First-principles data

Tl2Cu2S3 (Pnma) was studied in r2SCAN, where its cell volume per atom equals 22.1 Å^3/atom.
Within r2SCAN+U, SrMo3O6(PO4)2 (P21/m, monoclinic) (T = 600 K) is found to have a frequency at 90% cumulative lattice thermal conductivity of 377 cm^-1.
Within HSE06, Al4AsSb3 (Pmm2, orthorhombic) is found to have a calculated band gap of 1.49 eV.
Within r2SCAN, beta-Ga2O3 (C2/m) is found to have a percentage lattice strain Δa/a at 1% volume dilatation of 0.44, a percent change in lattice parameter b per 1% change in volume of 0.29 and a per cent change in c-axis length for a unit-cell volume change of 1 per cent of 0.27.
Within r2SCAN, Pt3Sb (I4/mmm, tetragonal) (remark: has imaginary modes; without LO-TO splitting) is found to have a maximum zone-center phonon frequency (no LO-TO splitting) of 165 cm^-1.
Within r2SCAN, TiVW2 (Immm, orthorhombic) is found to have an absolute value of the nuclear quadrupole coupling constant of vanadium of 4.36 MHz, a max. NQR freq. (V) of 0.880 MHz, a W-site V_zz of 14.6 ×10²¹ V/m² and an EFG asymmetry parameter η at the W site of 0.61.
Ca5ScZn6 (Cmmm, orthorhombic) was studied in r2SCAN, where its absorptive part of the interband relative permittivity at 3 eV equals 7.9 and its absorptive part of the interband relative permittivity at 5 eV equals 4.3.
Within r2SCAN, La2Ni4Ge3Sb (P-4m2, tetragonal) is found to have a PDOS(E_F) of lanthanum 5d orbitals per eV per atom of La of 0.67, a PDOS(E_F) of lanthanum 4f orbitals per eV per atom of La of 0.093, a PDOS(E_F) of nickel 3d orbitals per eV per atom of Ni of 0.60, a PDOS(E_F) of germanium 4s orbitals per eV per atom of Ge of 0.046, a PDOS(E_F) of germanium 4p orbitals per eV per atom of Ge of 0.40 and a PDOS(E_F) of antimony 5s orbitals per eV per atom of Sb of 0.047.
A (10-11) slab of Ac5Pb3Ge (P63/mcm, hexagonal) was studied in r2SCAN, where its surface energy γ equals 0.76 J/m².
Within r2SCAN, Ag2PdCl2F2 (Cmce, orthorhombic) is found to have an average Bader volume of Ag of 19.6 Å3, an average Bader volume of Pd of 18.5 Å3, an average Bader volume of Cl of 24.5 Å3 and an average Bader volume of F of 14.0 Å3.
Rb2Ga2Se3 (C2/m, monoclinic) was studied in r2SCAN+rVV10, where its modulus of elasticity in shear equals 17 GPa and its E-modulus equals 43 GPa.
vanadium dioxide (VO2) (P4/ncc, tetragonal) was studied in r2SCAN+U, where its E(VB) − E(VB−1) in the spin channel of the valence-band maximum equals 0.00 eV.
K2Zn2Be2Si3O11 (Imma, orthorhombic) (T = 300 K) was studied in r2SCAN, where its lattice thermal conductivity (κ_l) along [100] equals 3.3 W/(m K), its lattice contribution to the b-axis thermal conductivity equals 2.5 W/(m K) and its lattice thermal conductivity along the c axis equals 1.9 W/(m K).
Na4BiIn3O8 (R-3m, rhombohedral) was studied in r2SCAN, where its electron effective mass m_n* (density of states) equals 0.54 m_e, its electron effective density of states (Nc) at 300 K equals 9.8e+18 cm⁻³, its energy separation to the next conduction band equals 1.16 eV, its effective mass (holes) equals 2.6 m_e, its density-of-states mass m_d* for holes equals 9.3 m_e and its 300 K effective density of valence-band states N_V equals 7.2e+20 cm⁻³.
Within r2SCAN, Ni3CuN (Pm-3m) is found to have a K_0 of 219 GPa.
KGeVTe3 (P21/m, monoclinic) was studied in r2SCAN+rVV10, where its conduction-band effective mass equals 6.10 m_e.
Within r2SCAN+rVV10, BaSrMnSe3 (Pnma) is found to have an absolute value of the nuclear quadrupole coupling constant of strontium of 14.7 MHz, a max. NQR freq. (Sr) of 2.43 MHz, a Mn-site V_zz of -0.81 ×10²¹ V/m², an EFG asymmetry parameter η at the Mn site of 0.12, an absolute value of the nuclear quadrupole coupling constant of manganese of 6.50 MHz and a max. NQR freq. (Mn) of 1.94 MHz.
Within r2SCAN, a (010) slab of Fe5B2 (Cmmm, orthorhombic) (Fe termination above B) is found to have an electron work function of 4.29 eV.
Within DD-RSH-CAM, W on Ta's site in M'-YTaO4 (P2/c) is found to have an E(0/+) - E_VBM of 4.21 eV, a donor ionization energy (0/+) of 2.72 eV, an acceptor ionization energy (-/0) of 5.14 eV, an E_CBM - E(-/0) of 1.79 eV, an E(3-/-) - E_VBM of 6.55 eV and an E_CBM - E(3-/-) of 0.38 eV.
cobaltic sulfate (Co2(SO4)3) (P-1, triclinic) was studied in r2SCAN+U, where its formation energy relative to the convex hull equals 29 meV atom⁻¹ and its D_calc equals 3.16 g/cm³.
Zr3Co8Ir (R3m, rhombohedral) was studied in r2SCAN, where its absolute value of the spin moment μ_S at the Ir site (SOC included) equals 0.47 μB and its total m_s (with SOC) equals 10.89 μB per formula unit.
Sr2Ge3Si (Fmmm) was studied in r2SCAN, where its Si-site V_zz equals 1.13 ×10²¹ V/m² and its EFG asymmetry parameter η at the Si site equals 0.41.
Within r2SCAN+rVV10, C12H14F3NO4SSn (P-1) is found to have a N-site V_zz of 4.89 ×10²¹ V/m², an EFG asymmetry parameter η at the N site of 0.16, an absolute value of the nuclear quadrupole coupling constant of nitrogen of 2.41 MHz, a max. NQR freq. (N) of 1.91 MHz, a Sn-site V_zz of -35.7 ×10²¹ V/m² and an EFG asymmetry parameter η at the Sn site of 0.32.
CB electrons in BaAuGa (P213, cubic) was studied in HSE06 + SOC, where its S at carrier concentration 1e+18 cm⁻³ and T = 900 K equals 28 uV/K, its S at carrier concentration 1e+19 cm⁻³ and T = 900 K equals 28 uV/K, its S at carrier concentration 1e+20 cm⁻³ and T = 900 K equals 27 uV/K and its S at carrier concentration 1e+21 cm⁻³ and T = 900 K equals 7 uV/K.